Calculated properties

1. Hf(SeO₄)₂ [No. 164]: r2SCAN+rVV10 density ρ 4.86 g/cm3
2. InSbS₃ [No. 62], vacant antimony site: r2SCAN+rVV10 with HSE06 band edges (remark: further charges may be stable) ZPL energy for electron capture by the -2 charge state 1.33 eV, Franck–Condon shift for electron capture at charge -2 0.34 eV, mean phonon energy ħω for electron capture at q = -2 22 meV, lower limit of the Huang-Rhys parameter for electron capture at q = -2 15.6, classical electron capture barrier ΔEb (initial charge -2) 0.73 eV, PL band maximum ħω_max for radiative capture of a CBM electron in charge state -2 0.99 eV
3. KBr2Cl6 [C2/c]: r2SCAN+rVV10 resistivity × MFP, worst axis 132 ×10⁻¹⁶ Ω m², transport spin polarization -99 %
4. V₆GaSb [No. 200]: DFT-r2SCAN density ρ 7.26 g/cm3
5. CaY₂F₈ [No. 12]: DFT-PBEsol lowest optical-branch frequency at the BZ center (negative for an imaginary mode) 64.32 cm-1, one-third of the trace of the high-frequency dielectric tensor 2.249, orientationally averaged refractive index in the long-wavelength limit 1.500
6. V₅S₈ [No. 12], scandium substitutional on vanadium (site 1 of 3), 1/10 substitution: DFT-r2SCAN (remark: doubtful: it includes the strain energy of another functional's geometry) energy of substitution -2.0 eV
7. ScGa₂ on a ZnO(0001) substrate: r2SCAN with HSE06 band edges (remark: this method failed its lab check) φBn -0.89 eV, φBp 3.39 eV
8. Ba₃AsN [No. 12]: r2SCAN+rVV10 (remark: has imaginary modes; without LO-TO splitting) highest Γ-point phonon frequency 465 cm-1
9. amorphous HfO₂ with an OsTi overlayer: r2SCAN with HSE06 band edges (remark: a learned potential made the glass; doubtful) φBp 4.186 eV
10. FePd2Ni [P2/m], at 4 GPa: r2SCAN+SOC magnetic moment per atom 1.1 μ_B/atom
11. Ti₈C₅O₃ [No. 166]: DFT-r2SCAN plasma frequency ωp 4.26 eV, rms Fermi velocity ⟨v_F²⟩^(1/2) 4.49 ×10⁵ m/s, ρ·λ 13.0 ×10⁻¹⁶ Ω m², ωp,min 3.44 eV, largest principal plasma frequency 4.61 eV, ρ × λ (best axis) 11.2 ×10⁻¹⁶ Ω m²
12. BaMgSnS₄ [No. 43]: r2SCAN+rVV10 first-neighbor distance r(Sn–S) 2.38 angstrom, first-neighbor distance r(Mg–S) 2.40 angstrom, first-neighbor distance r(Ba–S) 3.23 angstrom
13. Hf2GaP [Cmcm]: PET-OMat-S (machine-learned potential) volume 18 Å^3/atom
14. SrTa₂P₂ [No. 139]: DFT-r2SCAN volume 21 Å^3/atom
15. Ti₄FeCo [No. 65]: DFT-r2SCAN magnetic moment at the Fe site 1.34 μ_B, magnetic moment at the Co site 1.31 μ_B
16. CuSc₂Te₂F₄ [No. 123]: r2SCAN+rVV10 density ρ 4.50 g/cm3, energy above the convex hull of competing phases 256 meV/atom, cohesive energy per atom 4.91 eV/atom, total DOS at the Fermi energy 0.21 per eV per atom
17. Pb2CdSnTe4 [R3m]: PET-OMat-S (machine-learned potential) bulk modulus K 30 GPa
18. MgAgBi [P63mc]: DFT-HSE06 (remark: without LO-TO splitting) highest Γ-point phonon frequency 178 cm-1
19. beta-Zr: DFT-PBEsol DOS within ~0.2 eV of EF 1.665 states/eV per atom, Fermi velocity averaged over the Fermi surface 4.262 10⁵ m/s
20. NaAu₂Zn₉ [No. 141]: DFT-r2SCAN formation energy per atom -0.2 eV/atom
21. Mg₃In₁₂Sn [No. 123]: DFT-r2SCAN In–In nearest-neighbor distance 3.24 angstrom, first-neighbor distance r(In–Sn) 3.24 angstrom, first-neighbor distance r(Mg–In) 3.24 angstrom
22. Ag₂AuF [No. 123]: DFT-HSE06 bandgap calculated with spin–orbit coupling (SOC) 0.00 eV
23. AgZn₂ [No. 12]: DFT-r2SCAN volume-normalised absorption cross-section of a small spherical particle in water over 400–700 nm 12 μm²/μm³, volume-normalised absorption cross-section of a small spherical particle in water over 700–1350 nm 2.6 μm²/μm³
24. NaTl₂In₃Cl₆ [No. 12]: r2SCAN+rVV10 VB1–VB2 splitting 0.55 eV